Computed values

Task: estimate the GGA-PBEsol result for CsLiZnSe$_2$ in I-4m2, No. 119.
Answer: volume of the conventional unit cell (Z = 2) 248.1 Å³